According to r²SCAN, AuIr$_3$Y$_2$Si$_4$ (P-4m2) has a field gradient Vzz (Y) of 4.61 ×10²¹ V/m² and a field gradient's asymmetry (Y) of 0.35.

According to r²SCAN, PtK$_2$H$_6$ (Fm-3m) has a field gradient Vzz (K) of 0.00 ×10²¹ V/m², a field gradient Vzz (Pt) of 0.00 ×10²¹ V/m², a field gradient Vzz (H) of 1.28 ×10²¹ V/m², a field gradient's asymmetry (H) of 0.00, a quadrupole coupling size (H) of 0.088 MHz and a highest NQR line (H) of 0.066 MHz.

At the r²SCAN level, AlV$_6$Ti (Amm2) shows a field gradient Vzz (Ti) of -1.53 ×10²¹ V/m², a field gradient's asymmetry (Ti) of 0.34, a quadrupole coupling size (Ti) of 9.12 MHz, a highest NQR line (Ti) of 1.93 MHz, a field gradient Vzz (Al) of -0.74 ×10²¹ V/m² and a field gradient's asymmetry (Al) of 0.71.

According to r²SCAN+rVV10, C$_{14}$H$_{13}$IN$_2$O$_5$ (Cc) has a field gradient Vzz (I) of 129 ×10²¹ V/m², a field gradient's asymmetry (I) of 0.08, a quadrupole coupling size (I) of 2146 MHz and a highest NQR line (I) of 643 MHz.